## Co6NiPt in P-6m2
r²SCAN results
volume of the conventional unit cell (8 atoms): 90.88 Å³

## ordered Ge0.25Si0.75 in P-4m2
r²SCAN results
unit-cell volume (4 atoms): 82.89 Å³

## Co1 Ni2 Pt1 Si4 in Pm
GFN1-xTB (tight binding) results
remark: doubtful: it relaxed to a cell whose proportions differ from the given one's by over 8%
unit cell volume (8 atoms): 111.8 Å³

## CrB-type CaSi in Cmcm
r²SCAN results
cell volume (8 atoms): 189.6 Å³

## Mg3 O1 Si1 in Imma
r²SCAN results
unit-cell volume (20 atoms): 291.2 Å³

## Ba2LuPO6 in Fm-3m
PBEsol results
conventional cell volume (Z = 4): 496.8 Å³

## Ag1 Na1 Rb2 Se4 Ti1 in C222
LDA results
volume of the unit cell: 513.3 Å³
number of atoms in the cell: 18
volume per atom: 28.52 Å³

## Zr5TiZn2In4 in I4/mmm
r²SCAN results
cell volume: 485.5 Å³
number of formula units Z: 2